Simulation summary

compound & symmetry & case & method & result \\
\hline
InAl$_2$AsSb$_2$ & P3m1 & - & PET-MAD-S 1.6 (machine-learned potential) & lowest optical phonon at the zone centre (negative if imaginary) 39.05 cm⁻¹ \\
Mn$_2$CoSn & F$\bar{4}$3m & - & r²SCAN & lowest optical phonon at the zone centre (negative if imaginary) 142.7 cm⁻¹ \\
ordered Sn$_{0.6}$Ge$_{0.4}$ & Imm2 & - & PET-OMat-S (machine-learned potential) & lowest optical phonon at the zone centre (negative if imaginary) 35.99 cm⁻¹ \\
NbS$_2$ & R$\bar{3}$m & - & GFN1-xTB (tight binding) & lowest optical phonon at the zone centre (negative if imaginary) 155.8 cm⁻¹ \\
Ti$_4$ZnInN$_2$ & P$\bar{6}$m2 & -2% uniaxial strain along [1-100] & HSE06 & lowest optical phonon at the zone centre (negative if imaginary) 79.63 cm⁻¹ \\
Cs$_2$AgAs & Cmcm & +1.5% biaxial strain in the (001) plane & r2SCAN+D4 & lowest optical phonon at the zone centre (negative if imaginary) 37.52 cm⁻¹; mean electronic relative permittivity 6.224; long-wavelength refractive index (mean over directions) 2.495 \\
HfNbTa$_2$Ge$_2$ & Cmcm & - & r²SCAN & lowest optical phonon at the zone centre (negative if imaginary) -42.89 cm⁻¹ \\
CaMg2Ag2 & I4/mmm & +2% biaxial strain in the (100) plane, other dimensions held & r²SCAN & lowest optical phonon at the zone centre (negative if imaginary) 77.33 cm⁻¹ \\
NiAlGe & F$\bar{4}$3m & at 8 GPa & r²SCAN & lowest optical phonon at the zone centre (negative if imaginary) 236.3 cm⁻¹ \\
Zn$_2$SbBr & I$\bar{4}$2d & - & PET-MAD-S 1.6 (machine-learned potential) & lowest optical phonon at the zone centre (negative if imaginary) 32.95 cm⁻¹ \\
KLiNb2O6 & R3m & - & r2SCAN+D3(BJ)-ATM & lowest optical phonon at the zone centre (negative if imaginary) -66.84 cm⁻¹; mean electronic relative permittivity 4.673; long-wavelength refractive index (mean over directions) 2.162; birefringence (extraordinary less ordinary index) -0.118 \\
Fe$_3$CoMn$_2$ & P4/mmm & at 2.5 GPa & SevenNet-l3i5 (machine-learned potential) & lowest optical phonon at the zone centre (negative if imaginary) 84.24 cm⁻¹ \\
SrPt$_5$ & P6/mmm & +2.4% biaxial strain in the (10-10) plane & r²SCAN & lowest optical phonon at the zone centre (negative if imaginary) 55.55 cm⁻¹ \\
Ru2Si & P-62m & - & r²SCAN & lowest optical phonon at the zone centre (negative if imaginary) 88.30 cm⁻¹ \\
ScTa2In3 & Cmmm & - & PET-MAD-S 1.6 (machine-learned potential) & lowest optical phonon at the zone centre (negative if imaginary) 93.36 cm⁻¹ \\
HfCdGa$_2$ & P4/mmm & - & optB88-vdW & lowest optical phonon at the zone centre (negative if imaginary) 98.28 cm⁻¹ \\